A V_At× center in MnAt₂ (C2/m, monoclinic) (36-atom host supercell) was studied in rVV10 (remark: doubtful), where its net spin magnetisation per cell equals 0.150 μB and its largest local spin magnetic moment μ_spin equals 4.457 μB.
Within WC, Sb substituting for Se in ZnAlAsSe (R3m) (1 in 7) (remark: doubtful) is found to have a net spin magnetisation per cell of 0.000 μB and a largest local spin magnetic moment μ_spin of 0.000 μB.
A Si_S× center (5-fold site) in calcium thiosilicate (Ama2, orthorhombic) (28-atom host supercell) was studied in rev-vdW-DF2, where its net spin magnetisation per cell equals 2 μB and its largest local spin magnetic moment μ_spin equals 0.425 μB.
An In_Si center (6-fold site) in HfGe₂Si₃N₈ (C2/m, monoclinic) (site fraction 1/6) was studied in r2SCAN (remark: doubtful), where its net spin magnetisation per cell equals 0.120 μB and its largest local spin magnetic moment μ_spin equals 0.010 μB.
A Sb_S center in HgMgS₂ (R-3m, rhombohedral) (site fraction 1/14) was studied in r2SCAN, where its net spin magnetisation per cell equals 0.999 μB and its largest local spin magnetic moment μ_spin equals 0.309 μB.
A Rbᵢ× center in RbCl₂ (I4/mmm, tetragonal) (30-atom host supercell) was studied in HSE06, where its net spin magnetisation per cell equals 1 μB.
A neutral O vacancy (site 1 of 2) in Ac2ZnMnO6 (C2/m) (30-atom cell) was studied in r2SCAN+rVV10, where its net spin magnetisation per cell equals 9 μB and its largest local spin magnetic moment μ_spin equals 3.087 μB.
A Rh_Pt center in cooperite (platinous sulfide) (site fraction 1/16) was studied in PBEsol (remark: doubtful: the moment doesn't fit the electron count, so bands are partly filled on this k-mesh), where its net spin magnetisation per cell equals 0.729 μB and its largest local spin magnetic moment μ_spin equals 0.334 μB.
N substituting for O (site 2 of 2) in LuH2O2Cl (Pnma) (12.5% N) was studied in SCAN+rVV10, where its net spin magnetisation per cell equals 1.003 μB and its largest local spin magnetic moment μ_spin equals 0.536 μB.
A S_Cl center (site 3 of 3) in a sheet of VNICl₃ (doped with 16.7% sulfur) was studied in LAK (remark: doubtful), where its net spin magnetisation per cell equals 0.500 μB and its largest local spin magnetic moment μ_spin equals 0.118 μB.
Si substituting for O (5-fold site) in Cd2SnO4 (Pbam) (1 in 16) was studied in r2SCAN+D3(BJ) (remark: doubtful: the moment doesn't fit the electron count, so bands are partly filled on this k-mesh), where its net spin magnetisation per cell equals 1.5 μB and its largest local spin magnetic moment μ_spin equals 0.420 μB.
Within MS-B86bl, Pb substituting for In (site 2 of 2) in In4GaAlN6 (R3) (1 in 8) is found to have a net spin magnetisation per cell of 0.906 μB and a largest local spin magnetic moment μ_spin of 0.173 μB.
Within PBEsol, a V_O× center (site 1 of 2) in GaNiLa₂O₆ (C2/m, monoclinic) (40-atom host supercell) (remark: doubtful) is found to have a net spin magnetisation per cell of 4 μB.
A neutral Na vacancy in Na2TiF6 (P-31m) (27-atom cell) was studied in r2SCAN+D3(BJ), where its net spin magnetisation per cell equals 1 μB and its largest local spin magnetic moment μ_spin equals 0.168 μB.
A neutral vanadium-on-strontium antisite defect in V₂Ni₂SrO₈ (R-3, rhombohedral) (52-atom host supercell) was studied in PBEsol, where its net spin magnetisation per cell equals 3 μB and its largest local spin magnetic moment μ_spin equals 1.606 μB.
Within LDA, a Sn_P center (site 2 of 2) in Al₂NP (P3m1, trigonal) (site fraction 1/8) (remark: doubtful) is found to have a net spin magnetisation per cell of 0.017 μB and a largest local spin magnetic moment μ_spin of 0.001 μB.
Within r2SCAN, an Ir_Co center in full-Heusler GaCo₂V (doped with 6.25% iridium) is found to have a net spin magnetisation per cell of 16 μB and a largest local spin magnetic moment μ_spin of 1.207 μB.
Within r2SCAN, a Co_Mn center in MnRb₃H₅ (I4/mcm, tetragonal) (site fraction 1/4) (remark: not the ground state) is found to have a net spin magnetisation per cell of 18 μB and a largest local spin magnetic moment μ_spin of 3.681 μB.
Within r2SCAN+rVV10, a P_Te center (site 2 of 2) in Mo₂WSe₂Te₄ (P-6m2, hexagonal) (site fraction 1/16) (remark: doubtful: the moment doesn't fit the electron count, so bands are partly filled on this k-mesh) is found to have a net spin magnetisation per cell of 0.625 μB and a largest local spin magnetic moment μ_spin of 0.113 μB.
Within EV93, a Pt_Ag center in AgCa₂O₆I (R3, rhombohedral) (site fraction 1/4) is found to have a net spin magnetisation per cell of 1 μB and a largest local spin magnetic moment μ_spin of 0.642 μB.
A Mn_Ta center (3-fold site) in Ta₄Ba₅O₁₅ (P-3m1, trigonal) (site fraction 1/4) was studied in mTASK, where its net spin magnetisation per cell equals 2.015 μB and its largest local spin magnetic moment μ_spin equals 2.500 μB.
A V_Rh× center in Zn₄RhSc (F-43m, cubic) (24-atom host supercell) was studied in DD-r2SCANH (remark: doubtful), where its net spin magnetisation per cell equals 0.250 μB and its largest local spin magnetic moment μ_spin equals 0.051 μB.
A neutral Sc vacancy in Sc2In2GaN5 (R-3m) (30-atom cell) was studied in PBEsol (remark: doubtful: the moment doesn't fit the electron count, so bands are partly filled on this k-mesh), where its net spin magnetisation per cell equals 0.756 μB and its largest local spin magnetic moment μ_spin equals 0.130 μB.
Within r2SCAN, a Co_Ge center in kesterite ZnCu₂GeTe₄ (site fraction 1/4) (remark: doubtful: the moment doesn't fit the electron count, so bands are partly filled on this k-mesh) is found to have a net spin magnetisation per cell of 1.728 μB and a largest local spin magnetic moment μ_spin of 2.112 μB.
A C_O center (next to 2 Mg and 2 Ti) in pseudobrookite-type magnesium dititanate (site fraction 1/30) was studied in PBEsol, where its net spin magnetisation per cell equals 2 μB and its largest local spin magnetic moment μ_spin equals 1.021 μB.
Within HSE12, a V_O× center (next to 2 Cr and 4 Mg) in NiCrMg₆O₈ (P4/mmm, tetragonal) (32-atom host supercell) is found to have a net spin magnetisation per cell of 11.33 μB and a largest local spin magnetic moment μ_spin of 3.266 μB.
Within PBEsol, a V_In× center in In₂RaP₂ (P6₃/mmc, hexagonal) (30-atom host supercell) is found to have a net spin magnetisation per cell of 1 μB and a largest local spin magnetic moment μ_spin of 0.099 μB.
Within r2SCAN+rVV10, Co substituting for Zr in ZrS3 (P21/m) (1 in 8) is found to have a net spin magnetisation per cell of 1 μB and a largest local spin magnetic moment μ_spin of 1.547 μB.
Within optB88-vdW, a Nᵢ× center in Ni₅Pt₅Co₂ (C2/m, monoclinic) (36-atom host supercell) (remark: doubtful) is found to have a net spin magnetisation per cell of 23.27 μB.
A Vac_V× center in Al₄VO₇ (Cmcm, orthorhombic) (48-atom host supercell) was studied in mTASK, where its net spin magnetisation per cell equals 7 μB and its largest local spin magnetic moment μ_spin equals 2.448 μB.
A neutral N vacancy (5-fold site) in Ca2VN3 (Cmc21) (36-atom cell) was studied in r2SCAN, where its net spin magnetisation per cell equals 1 μB and its largest local spin magnetic moment μ_spin equals 0.557 μB.
A Co_Mg center in magnesium aluminium oxide spinel (site fraction 1/8) was studied in TASK, where its net spin magnetisation per cell equals 3.009 μB and its largest local spin magnetic moment μ_spin equals 2.671 μB.